First-principles data

CCSD(T) embedded in RPA+ gives a neutral I vacancy in CsI (CsCl-type, charge 0, unpaired electrons: 1) (remark: this method missed its lab check) an E_f relative to half a free I2 molecule of 4.34 eV.
r2SCAN gives a B interstitial in glassy Ta28.57O71.43 (at.%) (averaged over sites, E_F = E_VBM, μ_B from α-rhombohedral B) (remark: the same calculation in HSE06 failed its lab check; a learned potential made the glass) an E_form for charge state +3 of -8.51 eV, an E_form for charge state +2 of -5.13 eV and an E_form for charge state +1 of -1.71 eV.
HSE06 gives hydrogen in an interstitial position (H_i) in InGaZnO4 glass (mean over sites, Fermi level at the valence band's top, against H2 molecules) (remark: this method failed its lab check; a learned potential made the glass; only 1 of 12 sites gave a value; the carrier often lies away from the defect) an E_form for charge state 0 of 0.73 eV.
r2SCAN gives As incorporated on the Si site in glassy Hf18.18Si18.18N18.18O45.45 (at.%) (site-averaged, E_F at the VBM, relative to black As and elemental Si) (remark: the same calculation in HSE06 failed its lab check in oxides; a learned potential made the glass) an E_form for charge state +1 of 3.77 eV, an E_form for charge state 0 of 5.96 eV and an E_form for charge state -1 of 6.48 eV.